{"formula": "triclinic Mg2Sn2SbPAs2", "sg": "P1, #1", "xc": "DFT-PBEsol", "cell volume [Å³]": 452.9, "number of atoms in the cell": 16}
{"formula": "ScPt2Ga", "sg": "Cmcm", "xc": "MACE-MPA-0 (machine-learned potential)", "cell volume (16 atoms) [Å³]": 269.9, "volume per atom [Å³]": 16.87}
{"formula": "orthorhombic PbGe9", "sg": "Imm2, #44", "xc": "GFN1-xTB (tight binding)", "cell volume (20 atoms) [Å³]": 514.6}
{"formula": "orthorhombic MnFe2Ge3", "sg": "Cmmm, #65", "xc": "BEEF-vdW", "cell volume [Å³]": 177.6, "number of atoms in the cell": 12, "volume per atom [Å³]": 14.80}
{"formula": "PtPdGeSi", "sg": "P21/m", "xc": "optB88-vdW", "cell volume [Å³]": 131.5, "number of formula units Z": 2}
{"formula": "trigonal Ba6N3H2Br", "sg": "P-3m1, #164", "xc": "DFT (r2SCAN)", "cell volume (Z = 1) [Å³]": 309.1}
{"formula": "rhombohedral Al2CTe", "sg": "R3m, #160", "xc": "SevenNet-0 (machine-learned potential)", "cell volume (hexagonal axes) [Å³]": 231.4, "number of atoms in the cell": 12}
{"formula": "thortveitite-type dicalcium diarsenate", "sg": "C2/m, #12", "xc": "PET-OMat-S+D3(BJ) (machine-learned potential)", "cell volume (Z = 2) [Å³]": 322.5}
{"formula": "hexagonal NaNbS2", "sg": "P6_3/mmc, #194", "xc": "DFT-PBE", "cell volume (Z = 2) [Å³]": 143.7}
{"formula": "monoclinic Ba3Sr2N2S2", "sg": "Cm, #8", "xc": "mBEEF", "remark": "doubtful: it relaxed to a cell whose proportions differ from the given one's by over 8%", "cell volume (18 atoms) [Å³]": 523.6}
{"formula": "cubic Rb4MgMn3F12", "sg": "Im-3m, #229", "xc": "PBE+U", "cell volume (Z = 2) [Å³]": 620.0}
{"formula": "monoclinic Tl3BiCl6", "sg": "P2_1/c, #14", "xc": "r2SCAN+rVV10", "cell volume (20 atoms) [Å³]": 620.0, "volume per atom [Å³]": 31.00}
{"formula": "hexagonal W2Mn3Si", "sg": "P6_3/mmc, #194", "xc": "MACE-MPA-0 (machine-learned potential)", "cell volume (Z = 2) [Å³]": 149.0, "volume per atom [Å³]": 12.42}
{"formula": "orthorhombic Li4CoF7", "sg": "Imm2, #44", "xc": "r2SCAN+U", "cell volume [Å³]": 279.8, "number of atoms in the cell": 24, "volume per atom [Å³]": 11.66}
{"formula": "rhombohedral Rb4BeP2", "sg": "R-3m, #166", "xc": "PET-OMat-S (machine-learned potential)", "cell volume (hexagonal axes, 21 atoms) [Å³]": 776.3}
{"formula": "rocksalt yttrium monosulphide", "sg": "Fm-3m, #225", "xc": "B3LYP", "cell volume (Z = 4) [Å³]": 173.5}
{"formula": "cubic Ca2Ir6B", "sg": "Fm-3m, #225", "xc": "DFT (r2SCAN)", "cell volume [Å³]": 543.6, "number of atoms in the cell": 36}
{"formula": "tetragonal Co7Ir", "sg": "P4/mmm, #123", "xc": "DFT-PBEsol", "cell volume (Z = 1) [Å³]": 89.18, "volume per atom [Å³]": 11.15}
{"formula": "tetragonal Sr2Pt4GaSi3", "sg": "P-4m2, #115", "xc": "DFT (r2SCAN)", "cell volume (10 atoms) [Å³]": 186.3, "volume per atom [Å³]": 18.63}
{"formula": "orthorhombic K3InBiAs", "sg": "Pmc2_1, #26", "xc": "DFT (r2SCAN)", "cell volume (Z = 2) [Å³]": 402.0}
{"formula": "orthorhombic Sr2CdO3", "sg": "Immm, #71", "xc": "r2SCAN0", "cell volume [Å³]": 184.9, "number of atoms in the cell": 12}
{"formula": "tetragonal Sr2CrF6", "sg": "P4/mbm, #127", "xc": "r2SCAN+U", "cell volume (18 atoms) [Å³]": 306.4, "volume per atom [Å³]": 17.02}
{"formula": "Ta2VO6", "sg": "P42/mnm", "xc": "r2SCAN+rVV10", "cell volume [Å³]": 205.9, "number of formula units Z": 2, "volume per atom [Å³]": 11.44}
{"formula": "PbHgSSe", "sg": "R3m", "xc": "WC", "cell volume (hexagonal axes, Z = 3) [Å³]": 370.9, "volume per atom [Å³]": 30.91}